DFT results

Tl2CuPa2S6 (space group C2/m) | r²SCAN+rVV10 | μ_Pa 0.44 μ_B
Rb2ThPuS4 (space group P2/m) | r²SCAN+rVV10 | rubidium 4p occupation number per atom 6.0 | E_F-referenced center of mass of the occupied Rb 4p partial DOS -12.72 eV | thorium 6d occupation number per atom 2.3 | thorium 5f occupation number per atom 0.6 | E_F-referenced center of mass of the occupied Th 5f partial DOS -3.50 eV | plutonium 6d occupation number per atom 1.8
cristobalite-type BPO4, r²SCAN-relaxed geometry | B3LYP | calculated smallest direct band-gap energy E_g,dir 10.02 eV
P4N3Cl11 (space group R3) | r²SCAN+rVV10 | effective mass of electrons 4.40 m_0
Sb2SeS2 (space group C2/m) | r²SCAN + SOC (remark: The undoped crystal's own electrons and holes change the coefficient by 10 μV/K or more up to 10¹⁸ per cm³ at 900 K, and the second set's often at heavier doping and lower temperature too. Those values hang on the gap, and on giving electrons and holes the same relaxation time. r2SCAN usually makes a gap too narrow. HSE06 gives these bands a gap of 1.36 eV) | thermopower S (undoped, T = 600 K) -338 μV K⁻¹ | thermopower S (undoped, T = 900 K) -265 μV K⁻¹
zeta-Cu10Sb3 | DFT (r2SCAN) | compression modulus 115 GPa
Na4Al3Ge3O12Br (space group P-43n) | DFT (r2SCAN) | max. EO coefficient r_ij 0.65 pm/V | (n³r)_max 2.38 pm/V | highest n³r normalized by the relative permittivity in the field direction 0.47 pm/V | optical index n 1.541
BaSr14Mg (space group Amm2) | DFT (r2SCAN) | Ba quadrupolar asymmetry parameter η_Q 0.90 | Mg quadrupolar asymmetry parameter η_Q 0.95
Al4InP4Sb (space group I-4) | HISS | elastic modulus C33 127.3 GPa | elastic modulus C44 60.94 GPa | maximum zone-centre vibrational frequency of the computational cell 443.6 cm^-1 | ΔE_mix vs. I-4 In5P4Sb and I-4 Al5P4Sb 3.673 meV/atom | Hill-averaged Poisson ratio 0.262 | empirically predicted hardness H_V 7.129 GPa
Tc4Al11 (space group P-1) | DFT (r2SCAN) | shear modulus G 89 GPa | Young's modulus 223 GPa
Ni4Rh5 (space group I4/mmm) | DFT (r2SCAN) | resistivity–mean free path product along the worst axis 8.90 ×10⁻¹⁶ Ω m² | transport spin polarization 36 %
BaNiO3 (space group P6_3mc) | DFT (PBEsol) | calculated band gap 1.06 eV
Sr2Pd3ZnSn4 (space group P-4m2) | DFT (r2SCAN) | absorptive part of the interband relative permittivity at 3 eV 5.3 | absorptive part of the interband relative permittivity at 5 eV 6.4
C17H40N8O10 (space group C2) | r²SCAN+rVV10 | H–O nearest-neighbor distance 0.98 angstrom | H–N nearest-neighbor distance 1.02 angstrom | C–H nearest-neighbor distance 1.09 angstrom | C–O nearest-neighbor distance 1.25 angstrom | C–N nearest-neighbor distance 1.33 angstrom
LaRh2Bi (space group Pnma) | DFT (r2SCAN) | N(E_F) including spin-orbit coupling 0.82 per eV per atom
BeZnSn2As4 (space group I-4) | HSE06 + SOC | thermopower S (undoped, T = 600 K) -364 μV K⁻¹ | thermopower S (undoped, T = 900 K) -190 μV K⁻¹
C4H7N3O (space group P21/c) | r²SCAN+rVV10 | mean Bader atomic volume of carbon 8.2 Å^3 | mean Bader atomic volume of hydrogen 5.3 Å^3 | mean Bader atomic volume of oxygen 16.6 Å^3 | mean Bader atomic volume of nitrogen 13.2 Å^3
Cs2RbMgF5 (space group Immm) | DFT (r2SCAN) | Mg–F nearest-neighbor distance 2.02 angstrom | Cs–F nearest-neighbor distance 2.92 angstrom | Rb–F nearest-neighbor distance 3.04 angstrom
Al6N5As (space group R3), -0.5% (0001) biaxial strain | hybrid DFT (HSE06) | effective mass of electrons 0.26 m_0
C20H26O16Zn2 (space group P-1), p-type conduction | r²SCAN + SOC (remark: The holes are so heavy that they may hop rather than move in bands, which the calculation assumes) | maximum PF/τ at room temperature 6.0 ×10¹⁰ W/(m K² s) | maximum PF/τ at 600 K 6.1 ×10¹⁰ W/(m K² s) | maximum PF/τ at 900 K 5.4 ×10¹⁰ W/(m K² s)
CuSeO4 (space group C222_1) | r²SCAN+U | copper 3d occupation number per atom 9.2 | mean energy of the filled copper 3d states measured from the valence band edge -3.03 eV | selenium 4p occupation number per atom 1.4 | mean energy of the filled selenium 4p states measured from the valence band edge -5.61 eV | oxygen 2p occupation number per atom 4.9 | mean energy of the filled oxygen 2p states measured from the valence band edge -2.53 eV
low-temperature 2H-BaMnO3 | r²SCAN+U | E_f -2.54 eV atom⁻¹
NiPd2CuSn2 (space group Immm) | PET-OMat-S (machine-learned potential) | E_f -0.27 eV atom⁻¹
Be4Te3Se (space group P-4m2), negative charge carriers (e⁻) | HSE06 + SOC | maximum PF/τ at room temperature 6.5 ×10¹⁰ W/(m K² s) | maximum PF/τ at 600 K 21 ×10¹⁰ W/(m K² s) | maximum PF/τ at 900 K 42 ×10¹⁰ W/(m K² s)
Ir6Pt4NiPd (space group P-1) | DFT (r2SCAN) | calculated band gap 0.00 eV
Y6AlS4 (space group Cmcm) | DFT (r2SCAN) | compression modulus 83 GPa
PtHg4 (space group Im-3m) | DFT (r2SCAN) | rms Fermi velocity 7.23 10⁵ m/s | plasma frequency ω_p along a 3.33 eV | b-axis plasma energy ħω_p 3.33 eV | ω_p,c 3.33 eV
Y2CuSn (space group Amm2) | DFT (r2SCAN) | unscreened Drude ħω_p 2.51 eV | smallest principal Drude plasma energy ħω_p 1.84 eV | lowest plasmon energy ħω_pl 13.08 eV | LSPR quality factor −ε′/ε″ (λ = 633 nm) 0.15 | percentage of solar radiation absorbed by an opaque slab 51 % | T_vis of a 10 nm film 37 %
Ge(SO3)2 (space group P21/c), N on O's site, site 4e at 0.28 0.17 0.97 | r²SCAN with HSE06 band edges | unpaired-spin count for q = +1 0.00 | unpaired-spin count for q = 0 1 | unpaired-spin count for q = -1 0.00
YFeTeO6 (space group P-31c), at 300 K | r²SCAN+U | median MFP of heat-carrying phonons 46 nm | median phonon group velocity (heat-carrying modes) 3.3 km/s | κ-weighted median phonon relaxation time 13 ps
Ge2N2O (space group Cmc21), +3% uniaxial strain along [010] | revPBE0 | calculated min. direct gap 5.242 eV
Ba4Pt2In3 (space group C2/m) | DFT (r2SCAN) | mean Bader atomic volume of barium 34.6 Å^3 | mean Bader atomic volume of platinum 31.3 Å^3 | mean Bader atomic volume of indium 34.5 Å^3